r2SCAN run on SrHfGe2O7 (C2), (11-1) surface, ending in O over O and Hf and, on the other side, ending in O over Sr finished: average surface energy of the two slab faces = 1.39 J/m2, half the trace of the mean surface stress tensor (tensile positive) = 1.4 N/m
SevenNet-l3i5 (machine-learned potential) run on NiMg2O3 (No. 164) finished: lowest ω_opt(Γ) (< 0 if imaginary) = 169.8 cm^-1
r2SCAN run on Rh3CeBa4O12 (No. 12) finished: Drude plasma frequency = 0.87 eV, root-mean-square Fermi velocity = 1.22 ×10⁵ m/s, interconnect figure of merit ρλ = 84.7 ×10⁻¹⁶ Ω m², minimum unscreened plasma frequency = 0.72 eV, highest plasma frequency ω_p in any direction = 1.08 eV, ρλ along the most favorable axis = 58.8 ×10⁻¹⁶ Ω m²
r2SCAN+rVV10 run on PuAgTlCl6 (No. 163) finished: magnetic moment per atom = 0.0 μB/atom
r2SCAN run on kesterite-type ZnCu2GeS4, point defect Co(Ge), 1 of 5 replaced finished: total magnetization of the cell = 1.016 μ_B, largest on-site spin moment = 1.994 μ_B
r2SCAN with HSE06 band edges run on RhSn deposited on diamond(110) (remark: this method failed its lab check) finished: barrier height Φ_Bn = 4.28 eV, barrier height Φ_Bp = 1.02 eV
r2SCAN run on Hf3Rh2CuZn3 (P-62m) finished: intensity reflection coefficient at 450 nm = 54 %, intensity reflection coefficient at 550 nm = 50 %, intensity reflection coefficient at 633 nm = 52 %, intensity reflection coefficient at 650 nm = 53 %
SG4 run on SnGaYSi (No. 123), +2% isotropic strain within the (110) plane finished: average volume per atom = 21 Å³/atom
HSE06 run on Hg2BeSSe2 (No. 44) finished: theoretical energy band gap = 0.8 eV
r2SCAN with spin–orbit coupling run on t-CPPD (Ca2P2O7·2H2O), n-type conduction finished: Seebeck coefficient at 300 K and a carrier concentration of 1e+18 cm⁻³ = -414 μV K⁻¹, Seebeck coefficient at 300 K and a carrier concentration of 1e+19 cm⁻³ = -223 μV K⁻¹, Seebeck coefficient at 300 K and a carrier concentration of 1e+20 cm⁻³ = -74 μV K⁻¹
HSE06 with spin–orbit coupling run on Ga2HgSe2 (No. 166), holes finished: peak relaxation-time-normalized power factor at 300 K with S at least 100 μV K⁻¹ in absolute value = 8.6 ×10¹⁰ W/(m K² s), peak relaxation-time-normalized power factor at 600 K with S at least 100 μV K⁻¹ in absolute value = 28 ×10¹⁰ W/(m K² s)
r2SCAN run on Gd3ScO6 (Cmc21) finished: u_rms(O) along a at 298 K = 0.087 angstrom, rms displacement u_rms of O along [010] at T = 298 K = 0.083 angstrom, √⟨u_c²⟩ of O at 298 K = 0.079 angstrom
r2SCAN run on CrB4 (Immm) finished: shortest B–B bond length = 1.72 angstrom, closest Cr–B contact distance = 2.09 angstrom
r2SCAN run on Ba2ScCmO6 (No. 225) finished: absorptive part of the interband relative permittivity at 0.75 eV = 0.47, absorptive part of the interband relative permittivity at 1 eV = 0.69, absorptive part of the interband relative permittivity at 1.25 eV = 1.8
r2SCAN with HSE06 band edges run on Zr2La2O7 (No. 12), point defect Zr(La) (remark: further charges may be stable) finished: ZPL for capture of a valence-band hole (initial charge state 0) = 4.85 eV, lattice reorganization energy λ (h⁺ capture, initial q = 0) = 1.06 eV, mean phonon energy ħω for hole capture at q = 0 = 70 meV, Huang–Rhys factor S (lower bound, hole capture, q = 0) = 15.2, classical energy barrier for hole capture by multiphonon emission at charge 0 = 3.39 eV, PL peak position for radiative hole capture by the 0 charge state = 3.79 eV
r2SCAN run on ZnPd3Mg2 (No. 123) finished: modulus of elasticity in shear = 50.0 GPa, tensile modulus = 131 GPa, Poisson's coefficient ν = 0.31, density = 7.95 g/cm3, bulk modulus of elasticity = 118 GPa, elastic anisotropy index Aᵁ = 1.1